When the Oᵢ defect in La₂ZnPdO₆ [P2₁/c, no. 14] is calculated with r2SCAN with HSE06 band edges (remark: further charges may be stable), the (2-/0) charge transition level above the VBM is 2.91 eV and the (2-/0) charge transition level below the CBM is 0.03 eV.
We ran HSE06 on the N_{Se} defect in rock-salt SrSe [Fm-3m, no. 225] and found that its (+/2+) charge transition level above the VBM is 0.55 eV, its (+/2+) charge transition level below the CBM is 2.51 eV, its (0/+) charge transition level above the VBM is 0.67 eV, its (0/+) charge transition level below the CBM is 2.40 eV, its (-/0) charge transition level above the VBM is 1.52 eV and its (-/0) charge transition level below the CBM is 1.55 eV.